Simulation summary

formula, symmetry, functional, result
L12 GaNi3, -, r2SCAN meta-GGA, conventional cell volume (4 atoms) 44.32 Å³
Mo35N19W, Cm, r2SCAN meta-GGA, unit cell volume 1304 Å³; number of formula units Z 2
CoPd2Sc4Zn, R-3m, MACE-MPA-0 (machine-learned potential), unit-cell volume (hexagonal axes) 421.3 Å³; number of formula units Z 3
NbS4V, Cmmm, revPBE, volume of the conventional unit cell 232.8 Å³; number of formula units Z 2
CuSbAs2, I-42d, MACE-MPA-0 (machine-learned potential), unit cell volume (16 atoms) 397.1 Å³
Ag2O4P, P21/m, r2SCAN meta-GGA, volume of the conventional unit cell (Z = 2) 211.1 Å³; volume per atom 15.08 Å³
CdPb2S4Sn, P4/mmm, r2SCAN meta-GGA, volume of the conventional unit cell (8 atoms) 196.9 Å³
NbOI3, C2/m, MACE-MPA-0+D3(BJ) (machine-learned potential), cell volume V 616.8 Å³; number of formula units Z 4
C2SiTi, P63mc, DFT (PBEsol), cell volume V (Z = 2) 92.45 Å³
CdCoS2, R3m, DFT (PBEsol), "cell volume V (hexagonal axes, 12 atoms) 233.7 Å³"
Rh5Cd2SiB2, Pmmm, r2SCAN meta-GGA, cell volume V 132.7 Å³; number of formula units Z 1
Cu2GeSnY2, P3m1, r2SCAN meta-GGA, conventional cell volume 121.0 Å³; number of atoms in the cell 6; volume per atom 20.16 Å³
MgHfZn2, Fm-3m, TPSS, volume of the unit cell 269.8 Å³; number of atoms in the cell 16
HgO, Cmcm, r2SCAN+rVV10, volume of the unit cell (Z = 4) 132.9 Å³
As3Cd2PPbSn, P1, SCAN+rVV10, unit cell volume 223.4 Å³; number of atoms in the cell 8
NbIr3, R-3m, HSE06 hybrid DFT, cell volume (hexagonal axes) 175.3 Å³; number of atoms in the cell 12